Computed values

Formula; Space group; Theory; Result
RuPtP; F-43m; HSE06; cell volume (12 atoms) 170.0 Å³
Ag2GaAlTe4; I-4; PET-OMat-S (machine-learned potential); "unit cell volume 505.3 Å³; number of formula units Z 2; volume per atom 31.58 Å³"
MnNiAlSi; F-43m; MACE-MPA-0 (machine-learned potential); cell volume V (Z = 4) 183.1 Å³
Sr11LaFe6Mo6O36; P1; r2SCAN+U; "unit cell volume 744.0 Å³; number of formula units Z 1"
ScI2; Fm-3m; PBEsol; "unit-cell volume 377.4 Å³; number of formula units Z 4; volume per atom 31.45 Å³"
Sr4Al5La; P4/mmm; HSE06; "cell volume V 300.5 Å³; number of formula units Z 1"
In2BiTe; P4/mmm; PET-OMat-S (machine-learned potential); "unit cell volume 126.1 Å³; number of atoms in the cell 4; volume per atom 31.53 Å³"
H2Mg2O3; P-3m1; rVV10; "unit cell volume (7 atoms) 61.14 Å³; volume per atom 8.735 Å³"
NaTl3U2Te6; C2/m; r2SCAN+rVV10; unit cell volume (24 atoms) 834.2 Å³
Sc2In2C; R-3m; r2SCAN; "cell volume (hexagonal axes) 303.0 Å³; number of formula units Z 3; volume per atom 20.20 Å³"
La12PdAuIn4; P-62m; PET-OMat-S (machine-learned potential); unit cell volume (18 atoms) 580.7 Å³
trigonal Te; P3_121; PBE; "unit cell volume 103.4 Å³; number of atoms in the cell 3"
Sc2PtGe; P2_1/m; r2SCAN; "conventional cell volume 152.7 Å³; number of atoms in the cell 8; volume per atom 19.09 Å³"
VSe2; Pa-3; HSE06+D3; "unit cell volume (12 atoms) 232.2 Å³; volume per atom 19.35 Å³"
NaInO2; R-3m; PBEsol; "conventional cell volume (hexagonal axes, Z = 3) 149.5 Å³; volume per atom 12.46 Å³"
PbCaZnS3; Cmcm; PET-MAD-S 1.6 (machine-learned potential); "unit cell volume 562.7 Å³; number of atoms in the cell 24; volume per atom 23.45 Å³"
MnNi2Zn; Fm-3m; PBEsol; volume of the unit cell (Z = 4) 184.0 Å³
In3S4; Fd-3m; PET-OMat-S (machine-learned potential); unit cell volume (56 atoms) 1394 Å³
SrZrO2Te; P4/mmm; r2SCAN+D3(BJ); "cell volume V 105.3 Å³; number of atoms in the cell 5"
AgNi2Si; I4/mcm; r2SCAN; "volume of the conventional unit cell 202.8 Å³; number of atoms in the cell 16"
C15 CaAl2; -; PET-MAD-S 1.6 (machine-learned potential); "volume of the unit cell 511.2 Å³; number of formula units Z 8; volume per atom 21.30 Å³"
monoclinic NaNiO2; -; PBEsol; "volume of the conventional unit cell (Z = 2) 78.75 Å³; volume per atom 9.844 Å³"
AuAlO3; C2/m; r2SCAN+rVV10; cell volume (Z = 4) 243.4 Å³
TaRuC; P-62m; PBEsol; "cell volume V 103.9 Å³; number of formula units Z 3"